Task: estimate the HSE result for the complex formed by Sc incorporated on the Si sublattice and Ga incorporated on the Si sublattice in 4H-silicon carbide (remark: another spin is within 0.1 eV).
Answer: net spin moment (charge 0) 0 μB

Task: estimate the HSE result for Fe on Ga's site next to interstitial H in beta-Ga2O3 (space group C2/m).
Answer: net spin moment (charge +2) 4 μB, net spin moment (charge +1) 5 μB and net spin moment (charge 0) 4 μB

Task: estimate the HSE result for the complex formed by Sn incorporated on the Ga sublattice and As incorporated on the N sublattice in gallium nitride.
Answer: net spin moment (charge +1) 0 μB

Q: What does HSE give for Al on Sn's site next to Zn on Sn's site in rutile SnO2 (space group P42/mnm) (remark: the host may rearrange around Al_Sn–Zn_Sn(0))?
A: The net spin moment (charge 0) is 1 μB.